Calculated properties

According to DFT (r2SCAN), CdGa4P4S (R3m) has a conventional cell volume (hexagonal axes) of 634.5 Å³ and a number of atoms in the cell of 30.
At the DFT-PBE level, cubic gallium(III) phosphide shows a conventional cell volume of 166.7 Å³, a number of formula units Z of 4 and a volume per atom of 20.84 Å³.
According to SevenNet-l3i5 (machine-learned potential), scandium(III) oxide (Sc<sub>2</sub>O<sub>3</sub>) (R-3c) has a conventional cell volume (hexagonal axes) of 358.9 Å³ and a number of atoms in the cell of 30.
At the PET-OMAD-S (machine-learned potential) level, Pb6Se5Te (P-3m1) shows a conventional cell volume (12 atoms) of 350.7 Å³.
According to DFT (r2SCAN), divanadium hydride (V<sub>2</sub>H) (I-42d) has a conventional cell volume (Z = 4) of 116.0 Å³ and a volume per atom of 9.670 Å³.
At the DFT (r2SCAN) level, BeGeN<sub>2</sub> (P-4m2) shows a conventional cell volume of 36.80 Å³ and a number of atoms in the cell of 4.
At the DFT (r2SCAN) level, CoPSc (P-62m) shows a conventional cell volume (Z = 3) of 123.9 Å³.
At the DFT (r2SCAN) level, Ag<sub>3</sub>Sn (P6<sub>3</sub>/mmc) shows a conventional cell volume (Z = 2) of 150.7 Å³.